Simulation summary

CoSb2 | r2SCAN | volume change on forming from the elements -18.42 % | heat of formation -29.01 kJ/mol | energy above competing phases 9.48 kJ/mol | Young's modulus 177.600 GPa | bulk modulus 107.0 GPa | shear modulus 72.6 GPa